Simulation summary

formula	symmetry	system	theory	remark	trap level E_t − E_v (3+/+) [eV]
beta-gallia	#12	substitutional sulfur impurity at the oxygen site adjacent to a native gallium interstitial (S_O–Ga_i)	r²SCAN	S_O–Ga_i(+3) may not be converged	2.72